{"compound": "Al₈Sr₁₄As₃", "space_group": "R3̄, rhombohedral", "method": "r²SCAN", "E above hull [meV/atom]": 4, "energy of cohesion [eV per atom]": 3.07, "density of states at the Fermi energy [per eV per atom]": 0.31, "Sommerfeld constant without mass enhancement [mJ/(mol K²)]": 18.5, "crystallographic density D_x [g cm⁻³]": 3.39}
{"compound": "Ba3TaP4", "space_group": "Pnma", "method": "r2SCAN+rVV10", "E above hull [meV/atom]": 47, "energy of cohesion [eV per atom]": 4.80, "density of states at the Fermi energy [per eV per atom]": 0.12, "Sommerfeld constant without mass enhancement [mJ/(mol K²)]": 2.24, "crystallographic density D_x [g cm⁻³]": 5.16, "energy of formation including the spin-orbit interaction [eV per atom]": -1.148}
{"compound": "hcp Cd", "space_group": "P6₃/mmc, hexagonal", "method": "r²SCAN", "E above hull [meV/atom]": 0.0, "energy of cohesion [eV per atom]": 1.07, "density of states at the Fermi energy [per eV per atom]": 0.23, "Sommerfeld constant without mass enhancement [mJ/(mol K²)]": 0.54, "crystallographic density D_x [g cm⁻³]": 8.44, "measured": "cohesive energy 27 kcal/mol (atomization energy), Sommerfeld coefficient 0.67 mJ/(mol K²), density 8650 kg/m³ (hcp, 293 K)"}
{"compound": "Pd₂RhTi₂", "space_group": "Cmcm, orthorhombic", "method": "r²SCAN", "E above hull [meV/atom]": 14, "energy of cohesion [eV per atom]": 5.30, "density of states at the Fermi energy [per eV per atom]": 0.61, "Sommerfeld constant without mass enhancement [mJ/(mol K²)]": 7.25, "crystallographic density D_x [g cm⁻³]": 9.08}
{"compound": "Ga₂IrTi", "space_group": "Cmcm, orthorhombic", "method": "r²SCAN", "E above hull [meV/atom]": 111, "energy of cohesion [eV per atom]": 4.94, "density of states at the Fermi energy [per eV per atom]": 0.41, "Sommerfeld constant without mass enhancement [mJ/(mol K²)]": 3.92, "crystallographic density D_x [g cm⁻³]": 10.13, "energy of formation including the spin-orbit interaction [eV per atom]": -0.565}
{"compound": "Ho₅Ge₃C", "space_group": "P6₃/mcm, hexagonal", "method": "r²SCAN", "E above hull [meV/atom]": 14, "density of states at the Fermi energy [per eV per atom]": 0.71, "Sommerfeld constant without mass enhancement [mJ/(mol K²)]": 14.94, "crystallographic density D_x [g cm⁻³]": 8.88}
{"compound": "Ba4CrNb3O12", "space_group": "Im-3m", "method": "r2SCAN+U", "E above hull [meV/atom]": 16, "density of states at the Fermi energy [per eV per atom]": 0.19, "Sommerfeld constant without mass enhancement [mJ/(mol K²)]": 9.0, "crystallographic density D_x [g cm⁻³]": 6.60}
{"compound": "Pd₄Ca₂Si₃", "space_group": "Cmce, orthorhombic", "method": "r²SCAN", "E above hull [meV/atom]": 74, "energy of cohesion [eV per atom]": 4.60, "density of states at the Fermi energy [per eV per atom]": 0.43, "Sommerfeld constant without mass enhancement [mJ/(mol K²)]": 9.18, "crystallographic density D_x [g cm⁻³]": 6.42}